First-principles data

r2SCAN meta-GGA gives HfRuTe (No. 216) a high-frequency edge of the phonon DOS of 255 cm⁻¹, a frequency of the highest longitudinal optical (LO) mode at the Γ point of 254 cm⁻¹, a mean vibrational frequency of 155 cm⁻¹, a first-moment Debye temperature of 298 K, a width of the largest phonon bandgap of 9 cm⁻¹ and a ZPE of 28.9 meV atom⁻¹.
r2SCAN meta-GGA gives CuErS2 (No. 62) a phonon contribution to the Helmholtz free energy (T = 50 K) of 32 meV atom⁻¹, a phonon contribution to the Helmholtz free energy (T = 100 K) of 28 meV atom⁻¹, a phonon contribution to the Helmholtz free energy (T = 200 K) of 8 meV atom⁻¹, a phonon contribution to the Helmholtz free energy (T = 298 K) of -23 meV atom⁻¹, a phonon contribution to the Helmholtz free energy (T = 600 K) of -159 meV atom⁻¹ and a phonon contribution to the Helmholtz free energy (T = 1000 K) of -398 meV atom⁻¹.